Within hybrid DFT (HSE06), Al3Ga2CuY3 in P-62m is found to have a unit cell volume of 179.1 Å³, a number of atoms in the cell of 9 and a volume per atom of 19.91 Å³.

Within mBEEF, GaAuZr in P63/mmc is found to have a unit cell volume of 107.8 Å³, a number of formula units Z of 2 and a volume per atom of 17.96 Å³.

Within GFN1-xTB (tight binding), L12 trinickel silicide is found to have a conventional cell volume (4 atoms) of 50.63 Å³.

SnPbK2H6 in P4/mmm was studied in PET-MAD-S 1.6 (machine-learned potential), where its cell volume equals 172.7 Å³ and its number of formula units Z equals 1.

ruthenium monosilicide in F-43m was studied in HSE06+D3, where its volume of the conventional unit cell (8 atoms) equals 138.5 Å³.

Within DFT (r2SCAN), VO in P-62m is found to have a conventional cell volume of 58.48 Å³, a number of atoms in the cell of 6 and a volume per atom of 9.746 Å³.

ZnAu5 in P4/mmm was studied in DFT (r2SCAN), where its cell volume equals 101.5 Å³ and its number of atoms in the cell equals 6.

Within SevenNet-l3i5 (machine-learned potential), monoclinic CaSi2O5 is found to have a unit cell volume (32 atoms) of 331.7 Å³ and a volume per atom of 10.37 Å³.

Within MACE-MPA-0+D3(BJ) (machine-learned potential), CsRb2AsO4 in I-42m is found to have a unit-cell volume of 357.0 Å³ and a number of formula units Z of 2.

Within DFT (r2SCAN), AlZnBa2Si2 in P-6m2 is found to have a cell volume V (6 atoms) of 164.6 Å³.

Within r²SCAN+rVV10, uranyl dihydroxide in Aea2 is found to have a unit cell volume of 336.6 Å³ and a number of formula units Z of 4.

Y3ScGe4 in Cm was studied in SevenNet-0 (machine-learned potential), where its conventional cell volume equals 354.5 Å³ and its number of atoms in the cell equals 16.

Within optB88-vdW, orthorhombic silicon(IV) sulfide is found to have a volume of the conventional unit cell of 292.0 Å³ and a number of atoms in the cell of 12.

Ag2AuPt in C2/m was studied in DFT (r2SCAN), where its unit-cell volume equals 133.3 Å³ and its number of formula units Z equals 2.

Within DFT-PBE, TaLi2SbO6 in R-3 is found to have a unit cell volume (hexagonal axes, 30 atoms) of 324.0 Å³.

Within DFT-PBEsol, Sn3Si3C4Ge2 in Cm is found to have a unit-cell volume (24 atoms) of 392.5 Å³.

MoYO3 in Pnma was studied in DFT (r2SCAN), where its unit cell volume (Z = 4) equals 242.8 Å³ and its volume per atom equals 12.14 Å³.

Na3Br3Cl2O4 in C2/m was studied in DFT (r2SCAN), where its unit cell volume (Z = 2) equals 511.9 Å³ and its volume per atom equals 21.33 Å³.

Gd4MgIr in F-43m was studied in DFT (r2SCAN), where its unit cell volume (Z = 16) equals 2666 Å³ and its volume per atom equals 27.77 Å³.

CsTaP2O8 in C2/m was studied in DFT (r2SCAN), where its volume of the conventional unit cell equals 406.1 Å³, its number of atoms in the cell equals 24 and its volume per atom equals 16.92 Å³.

α-tin(II) oxide was studied in DFT (LDA), where its unit cell volume equals 67.80 Å³ and its number of atoms in the cell equals 4.

UON in P42/mmc was studied in DFT (r2SCAN), where its volume of the unit cell (Z = 2) equals 75.78 Å³.

Within DFT (r2SCAN), AgCu3 in P-1 is found to have a unit cell volume (8 atoms) of 103.6 Å³ and a volume per atom of 12.95 Å³.

VLaN3 in P21/c was studied in DFT (r2SCAN), where its cell volume V (Z = 4) equals 303.8 Å³.